Calculated properties

DFT (r2SCAN) gives Mg6NiCoO8 (P4/mmm) a Néel transition temperature of 413 K, a magnetic transition temperature (MFA) of 579 K, a Weiss temperature of -515 K, a total magnon bandwidth W_mag of 187 meV and a max. magnon speed of 44 km s⁻¹.
r2SCAN+rVV10 predicts that orthorhombic LiScZrON2 (Imm2) has a calculated E_gap of 1.65 eV.
r2SCAN+rVV10 predicts that MoOCl4 (P-1) has an n-type DOS effective mass of 10 mₑ, an electron effective density of states (Nc) at 300 K of 8.1e+20 cm^-3, an energy distance from the lowest conduction band to the next of 0.01 eV, a mh* of 6.7 mₑ, a hole density-of-states effective mass of 9.4 mₑ and a VB effective density of states at 300 K of 7.3e+20 cm^-3.
DFT (r2SCAN) gives hexagonal Zr5Sn3Sb (P63/mcm) a volume-normalised absorption cross-section of a small spherical particle in water over 400–700 nm of 13 μm²/μm³ and a volume-normalised absorption cross-section of a small spherical particle in water over 700–1350 nm of 5.1 μm²/μm³.
DFT (r2SCAN) gives tetragonal Co5InGa4 (P4/mmm) a volume of 12.4 Å³/atom.
DFT (r2SCAN) gives Ca12Cu6In (Im-3) a shear modulus of 12.7 GPa, an elastic modulus of 33.1 GPa, a lateral contraction ratio ν of 0.30, a theoretical density of 2.99 g/cm3, a bulk modulus B of 28.2 GPa and a universal anisotropy factor AU of 0.02.
r2SCAN+rVV10 gives monoclinic Ca3Pd2Sb4 (C2/m) an ωp of 2.87 eV, a Fermi-surface rms average of vF of 4.30 ×10⁵ m/s, an interconnect figure of merit ρλ of 27.6 ×10⁻¹⁶ Ω m², a minimum plasma frequency of 1.90 eV, a max. plasma freq. of 3.31 eV and a ρλ along the most favorable axis of 21.6 ×10⁻¹⁶ Ω m².
PBEsol+DMFT at 600 K with a fixed double counting, paramagnetic predicts that Sc4TiMn2Ni (R-3m) (double counting: fixed, bands: pbesol, kelvin: 600) has a calculated paramagnetic-phase band gap from dynamical mean-field theory of 0.0 eV, a DMFT long-time local moment along one axis in the paramagnetic state, maximum over sites of 2.26 Bohr magnetons and a largest instantaneous local magnetic moment along one axis from DMFT of 2.87 Bohr magnetons.
r2SCAN+rVV10 predicts that trigonal In2SbAs (P3m1) has a shear modulus of 24 GPa and an elastic modulus of 62 GPa.
DFT (PBEsol) predicts that ilmenite-type ZnTiO3 (biaxial ε∥ = +2%, (0001) plane) (remark: doubtful) has an electron band mass of 3.09 mₑ.
DFT (r2SCAN) gives LaIr2Al3 (C2/m) an orbital-resolved DOS at EF for La 5d (eV⁻¹ per La atom) of 0.58, an orbital-resolved DOS at EF for La 4f (eV⁻¹ per La atom) of 0.077, an orbital-resolved DOS at EF for Ir 5d (eV⁻¹ per Ir atom) of 0.38 and an orbital-resolved DOS at EF for Al 3p (eV⁻¹ per Al atom) of 0.33.
DFT (r2SCAN) gives Heusler ScPd2In (Fm-3m) a C11 of 165 GPa, a C12 of 116 GPa and a C44 of 65.8 GPa.
DFT-LDA predicts that orthorhombic ScIn2S4 (Imma) has a near-Fermi-level density of states (DOS, window half-width ≈ 0.4 eV) of 0.411 states/eV per atom.
TASK gives trigonal SnZn2SeTe2 (P3m1) a calculated min. direct gap of 1.849 eV.
DFT (r2SCAN) predicts that orthorhombic SrPdIn4 (Cmcm) has a superconducting critical temperature Tc at μ* = 0.10 of 0.56 K and a superconducting critical temperature Tc at μ* = 0.16 of 0.10 K.
r2SCAN+rVV10 predicts that cubic CsRb3I4 (Pm-3m) has an n-type DOS effective mass of 0.35 mₑ, an electron effective density of states (Nc) at 300 K of 5.1e+18 cm^-3, an energy distance from the lowest conduction band to the next of 0.53 eV, a mh* of 2.1 mₑ, a hole density-of-states effective mass of 6.1 mₑ and a VB effective density of states at 300 K of 3.8e+20 cm^-3.
DFT (r2SCAN) predicts that orthorhombic HfNbCN (Pmma) has an electron-phonon interaction constant lambda of 0.600 and a mean free path le of conduction electrons at 300 K of 4.976 nm.
DFT (r2SCAN) predicts that Ru2SnGe (P4/mmm) has a bulk modulus K of 210 GPa.
GLLB-SC gives rhombohedral RbYS2 (R-3m) (shear strain of +3.6% between the [11-20] and [0001] directions) a calculated min. direct gap of 5.116 eV.
r2SCAN+U gives rhombohedral Ba2CaCo2O6 (R-3m) a net spin moment of 0.00 μB/atom.
r2SCAN+rVV10 gives Fd-3m YIr2(111) on Fm-3m Au(111) a work per unit area to separate the interface into two free surfaces of 3.12 J/m^2 and a shortest interatomic distance across the interface of 2.66 Å.
r2SCAN+rVV10 gives the cubic Al(100)/hexagonal Sc5Si3(10-10) interface a work per unit area to separate the interface into two free surfaces of 2.60 J/m^2, a shortest interatomic distance across the interface of 2.50 Å and a contact potential difference of 1.06 eV.
r2SCAN+rVV10 with HSE06 band edges gives a trigonal La2O3(0001)/cubic GaP(111)B heterostructure a barrier height for holes going from La2O3 to GaP of -2.39 eV and a barrier height for electrons going from GaP to La2O3 of 0.67 eV.
r2SCAN+U predicts that rhombohedral MnFe3Sn2(PO4)6 (R3) has a spontaneous magnetization of 0.026 T.
HSE12s gives NiAs-type AlP a near-Fermi-level density of states (DOS, window half-width ≈ 0.2 eV) of 0.102 states/eV per atom.
r2SCAN+U+rVV10 gives monoclinic TlMnBr6 (C2/m) an in-plane effective electron mass m*e,∥ of 2.9 mₑ, an n-type DOS effective mass of 3.2 mₑ, an electron effective density of states (Nc) at 300 K of 1.4e+20 cm^-3, an energy distance to the next-lowest conduction band with the same spin orientation of 0.90 eV, a mh* of 2.2 mₑ and an in-plane hole effective mass of 1.5 mₑ.
DFT (r2SCAN) predicts that C40 NbGe2 has a room-temperature resistivity of 57.0 uOhm cm. Measurements on NbGe2 (P6222) find a resistivity of 67 μΩ cm (hexagonal).
DFT (r2SCAN) predicts that monoclinic Ca6Si2O (P21/c) has a C46 of 0.5 GPa.
DFT (r2SCAN) predicts that orthorhombic CsGdZnO3 (Cmcm) has an effective hole mass parallel to a of 2.5 mₑ, a hole eff. mass (c direction) of 5.8 mₑ and a hole effective mass along b of 26 mₑ.
r2SCAN+SOC predicts that C20H15FN2O2 (P-1) has a valence-band spin splitting of 0.00 meV, a valence-band spin-splitting coefficient α of 0.00 eV Å, a conduction-band spin splitting of 0.00 meV and a conduction-band spin-splitting coefficient α of 0.00 eV Å.
RPA+ on r2SCAN's orbitals gives Cu(i) migration in monoclinic ZrO2 (q=+1) (remark: this method missed its lab check) a barrier height for (1 0 0) in-plane migration of 1.87 eV.
dielectric-dependent PBE0 gives the SiGe3/Zr0.7Ta0.3O2.15 interface (remark: a learned potential made the glass; this method failed its lab check) a calculated gate dielectric bandgap of 5.617 eV.